## Y(HSeO3)(SeO3)·2H2O [P212121]
r2SCAN+rVV10 shifted to the HSE06 gap results
n (E ∥ a, λ = 589 nm): 1.78
refractive index along the b axis at 589 nm: 1.76
refractive index at 589 nm for light polarized along c: 1.74

## CoGa2O4 [Imma]
r2SCAN+U shifted to the HSE06 gap results
n (E ∥ a, λ = 589 nm): 1.98
refractive index along the b axis at 589 nm: 2.00
refractive index at 589 nm for light polarized along c: 1.98
expt.: CoGa2O4 (spinel, Fd-3m): refractive index = 2.212 (single crystal, at 300 nm, ellipsometry), refractive index = 1.999 (single crystal, at 600 nm, ellipsometry)